Calculated properties

Q: What does r2SCAN+D4 give for ordered Ag2I0.5Cl2.5 (#12)?
A: The main component Vzz of the iodine EFG tensor is 192.30 10²¹ V/m², the EFG asymmetry parameter η at I is 0.02 and the frequency of the upper ¹²⁷I NQR line is 959.6 MHz.

Task: estimate the r2SCAN+rVV10 result for GeH2I2 (#42).
Answer: main component Vzz of the iodine EFG tensor 77.59 10²¹ V/m², EFG asymmetry parameter η at I 0.14 and frequency of the upper ¹²⁷I NQR line 385.7 MHz

Q: What does r2SCAN+D4 give for WO2I2 (tungsten dioxydiiodide) (#44)?
A: The main component Vzz of the iodine EFG tensor is 32.87 10²¹ V/m², the EFG asymmetry parameter η at I is 0.21 and the frequency of the upper ¹²⁷I NQR line is 162.6 MHz.